Computed values

r²SCAN-D4 run on CHA-type SiO2 with 1 S bridges finished: bulk modulus = 40.6 GPa, H2O binding energy (BE) = 39.6 kJ mol⁻¹